Computed values

Hf₄BN₃ (I4/mmm) / r²SCAN+rVV10 / magnetic moment per formula unit: 0.00 μB
Al₂BeSiN₄ (Pc) / HSE06+D3 / total spin moment per formula unit: 0.00 μB
VLi₃O₄ (Pmn2₁) / r²SCAN+rVV10 / magnetic moment: 0.00 μB per formula unit
PrAsO4 (I41/a) / PBEsol+SOC (remark: other calculations of this phase find no net moment) / magnetic moment per formula unit: 1.95 μB
Li6Pd5As (C2/m) / r2SCAN / total magnetic moment: 0.00 μB per formula unit
W2Se3S (P-6m2) / optB86b-vdW / magnetic moment per formula unit: 0.00 μB
Mn₂LiO₃ (C2/c) / HSE06 (remark: not the ground state) / net moment: 9.0 μB/formula unit
Mg₂Li₇F₁₁ (P1) / r2SCAN / net magnetic moment: 0.00 μB/formula unit
WReS₂Se₂ (P6̄m2) / PBE+D3(BJ) / net magnetic moment: 0.49 μB/formula unit
Y10Pb3Sn3 (P-62m) / r2SCAN (remark: the magnetic order is undecided) / net magnetic moment: 0.92 μB per formula unit
Cd₂HgMgS₄ (I4̄2m) / HSE06 / total magnetic moment per formula unit: 0.00 Bohr magnetons
CdGeS₂O₈ (C2/m) / r2SCAN / total spin moment: 0.00 μB per formula unit
Ir₂Ba₅O₁₀ (C222₁) / r2SCAN / net magnetisation: 0.00 μB per formula unit
Ga₃TiO₆ (R3) / rVV10 (remark: another spin order may be lower) / magnetic moment: 0.96 μB/formula unit
SnAu₂Pa (Fm3̄m) / PBEsol / magnetic moment: 0.00 μB/formula unit
MoSeF₇ (P2₁/c) / r²SCAN+U+rVV10 / magnetic moment: 0.00 μB per formula unit
Fe₃SSe₂ (P6̄m2) / WC (remark: another spin order may be lower) / total spin moment: 6.61 μB per formula unit
Os₃Fe (P6₃/mmc) / r2SCAN / magnetic moment per formula unit: 0.00 μB
FeNi₃ (Pmmn) / PBEsol / net magnetisation: 4.52 μB per formula unit
GaZn₂SbN₄ (Pc) / r²SCAN+rVV10 / magnetic moment per formula unit: 0.00 μB
Mn2CP2O2 (C2/m) / HSE06 / total magnetic moment: 0.00 μB/formula unit
HfVW (P3m1) / PBE / magnetic moment: 0.00 μB per formula unit
H-phase Ti₂CS / r²SCAN+rVV10 / net moment per formula unit: 0.00 μB
Ti3Ge (P-62m) / r2SCAN / net magnetisation: 0.00 μB per formula unit
Al₂Ca₃Ge₂ (Immm) / r2SCAN / net moment per formula unit: 0.00 μB
Al₃Fe₄Ti₂ (R3̄m) / PBEsol (remark: the magnetic order is undecided) / total magnetic moment: 3.26 μB per formula unit
Ga₄TiC₄ (P3̄m1) / PBEsol / net moment: 0.00 μB/formula unit
PtCoRhV (Pmmm) / LDA / net magnetic moment: 0.00 μB per formula unit
Li3SmBi2 (P-3m1) / PBEsol (remark: other calculations of this phase find no net moment) / total magnetic moment per formula unit: 5.45 μB
Hf2Zr2Ir2CoNi (P-4m2) / r²SCAN+rVV10 (remark: another spin order may be lower) / total magnetic moment: 1.94 μB/formula unit
V₂RbBr₆ (C2/m) / r²SCAN+U+rVV10 / magnetic moment: 5.00 μB/formula unit
Sc₃Se₃S (Cm) / r²SCAN+rVV10 / magnetic moment: 0.00 μB/formula unit